Experiment gives CaF2 (Fm-3m) a band gap of 11.6 eV. We ran HSE06@PBE on fluorite CaF2 and found that its calculated band gap is 9.51 eV.
When Al2As3Ga (I-4m2) is calculated with hybrid DFT (HSE06), the calculated smallest direct gap is 2.079 eV.